| compound | symmetry | case | theory | remark | result |
|---|---|---|---|---|---|
| SiAs4Se8 | F-43m | at 300 K | r2SCAN+rVV10 | - | phonon thermal conductivity 0.87 W m-1 K-1; lattice contribution to thermal conductivity in the isotopically pure limit 0.88 W m-1 K-1; lattice thermal conductivity κ_L for 100 nm grains 0.73 W m-1 K-1; lattice thermal diffusivity 0.56 mm²/s; C_V 1.57 MJ/(m³ K); specific-heat-weighted anharmonic phonon linewidth in percent of frequency 6.8 |
| tetragonal CoSn₂(100) deposited on bcc Mo(100), coincidence cell 4 | - | - | r2SCAN+rVV10 | - | work of separation per unit area 2.96 J/m2; shortest nearest-neighbor distance across the interface 2.65 Å; junction contact potential 0.396 eV |
| C₆H₇NO₃ | P2₁/m, #11 | at a pressure of 6 GPa | r2SCAN+D3(BJ) | - | longest O–neighbour distance in the first coordination sphere 1.446 Å; volumetric change -18.96 % |
| L21 TiPd₂In | - | (110) surface plane, slab thickness = 6.7 Å | MS-B86bl | - | electronic DOS in a window of about ±0.2 eV centered on the Fermi energy 0.761 states/eV per atom |
| ordered CaCu₂Si₀.₅Ge₀.₅ | P3̄m1, #164 | (101̄0) surface plane, slab thickness = 3.5 Å | optB88-vdW | doubtful | electron work function 3.66 eV |
| NaCl-type CdS | - | native sulfur interstitial (Sᵢ), in the growth regime where the defect forms most readily | r2SCAN with HSE06 band edges | further charges may be stable | formation energy ΔE_f with the Fermi level at the center of the bandgap 1.36 eV |
| Sc₂N | P6₃mc, #186 | - | DFT (r2SCAN) | - | ε_2^inter(0.5 eV) 42; ε_2^inter(0.75 eV) 25; ε_2^inter(1 eV) 24; ε_2^inter(1.25 eV) 23; ε_2^inter(1.5 eV) 14; ε_2^inter(2 eV) 5.1 |
| ordered Hf₀.₅Zr₀.₅Sn₂ | Amm2, #38 | - | DFT (r2SCAN) | - | mean Hf Bader volume 17.1 Å3; mean Zr Bader volume 16.8 Å3; mean Sn Bader volume 25.9 Å3 |
| double perovskite Sr₂NiTeO₆ | C2/m, #12 | - | r2SCAN+U | - | formation energy -2.23 eV/atom |
| SrIr₄Zn₈ | I4/mmm, #139 | - | DFT (r2SCAN) | - | real part of the dielectric function at 633 nm -4.2; imaginary permittivity ε″ at 633 nm 9.2 |
| ZrNb₉ | P4/m, #83 | - | DFT (r2SCAN) | - | V/N 18.5 A^3/atom |
| SrLaPdGe₂ | C2/m, #12 | - | DFT (r2SCAN) | - | V_zz at the Sr nucleus -2.26 ×10²¹ V/m²; asymmetry parameter of the electric field gradient at Sr 0.06; absolute value of eQV_zz/h at the strontium nucleus 16.6 MHz; maximum strontium nuclear quadrupole resonance (NQR) frequency 2.77 MHz; V_zz at the La nucleus -3.73 ×10²¹ V/m²; asymmetry parameter of the electric field gradient at La 0.93 |